Calculated properties

crystal  symmetry  case  functional  result
TiMoHfC3  P3m1  -  PET-OMat-S (machine-learned potential)  softest optical mode frequency at q = 0 (negative if unstable) 58.89 cm⁻¹
In5N2Sb3  Imm2  external pressure of 1 GPa  PBEsol  density of electronic states g(E) within roughly 0.2 eV on either side of the Fermi level 0.269 states/eV per atom
LiGe3SbTe5  R3m  -  r2SCAN+rVV10  phononic thermal conductivity κ_ph parallel to the crystallographic a axis at 300 K from the BTE at the r2SCAN level 1.26 W/m·K; κ_lat,b (300 K, BTE, r2SCAN) 1.26 W/m·K; c-axis κ_lat at 300 K from first-principles Boltzmann transport (r²SCAN) 0.48 W/m·K; phonon mean free path at which the normalized cumulative κ_L reaches 0.5 (BTE with r2SCAN, T = 300 K) 6.8 nm; lattice contribution to the thermal conductivity at 300 K (directional average, single isotope per element, r2SCAN + BTE) 1.01 W/m·K; Γ_4ph/Γ_total of heat-carrying phonons at 300 K (r2SCAN, BTE) 14.6 %
Rh3InSnSe2  R-3m  hole-type charge carriers  HSE06 with spin–orbit coupling  300 K Seebeck coefficient when doped to 1e+18 carriers per cubic centimeter -19 μV K⁻¹; 300 K Seebeck coefficient when doped to 1e+19 carriers per cubic centimeter -19 μV K⁻¹; 300 K Seebeck coefficient when doped to 1e+20 carriers per cubic centimeter -17 μV K⁻¹; 300 K Seebeck coefficient when doped to 1e+21 carriers per cubic centimeter 19 μV K⁻¹